DFT results

SmAsTe [Pnma] was studied in r2SCAN, where its unit cell volume equals 319.2 Å³ and its number of formula units Z equals 4.
Within PET-MAD-S 1.6 (machine-learned potential), rock-salt hafnium(IV) carbide [Fm3̄m] is found to have a cell volume V (8 atoms) of 100.0 Å³.
trisodium orthovanadate (Na₃VO₄) [P1̄] was studied in r2SCAN, where its volume of the conventional unit cell (Z = 2) equals 210.7 Å³.
Within EAM (force field), W₅Mo [Cmmm] is found to have a unit cell volume (12 atoms) of 190.1 Å³ and a volume per atom of 15.85 Å³.
Zn₂GaIn₃O₈ [R3̄m] was studied in PET-OMat-S (machine-learned potential), where its conventional cell volume (hexagonal axes) equals 531.2 Å³, its number of formula units Z equals 3 and its volume per atom equals 12.65 Å³.
Within r2SCAN, Rb₂CoH₅ [P4/mmm] is found to have a cell volume of 129.0 Å³, a number of formula units Z of 1 and a volume per atom of 16.12 Å³.
disodium trititanate (Na₂Ti₃O₇) [P2₁/m] was studied in optB88-vdW, where its volume of the conventional unit cell (24 atoms) equals 292.6 Å³.
Within HSE06, NiRu₃ [C2/m] is found to have a volume of the conventional unit cell of 101.3 Å³ and a number of formula units Z of 2.
cubic CsPbF3 [Pm-3m] was studied in PBEsol, where its conventional cell volume (5 atoms) equals 111.0 Å³.
Y₂MnFe₃Ge₄ [C222] was studied in PBEsol, where its volume of the unit cell equals 313.4 Å³ and its number of atoms in the cell equals 20.
Ga₁₆Al₁₆BiAs₃₁ [Fmm2] was studied in HSEsol, where its unit cell volume equals 5801 Å³ and its number of atoms in the cell equals 256.
Within PBEsol+D3(BJ), BeZn₄S₃Se₂ [R3m] is found to have a unit cell volume (hexagonal axes) of 566.9 Å³ and a number of atoms in the cell of 30.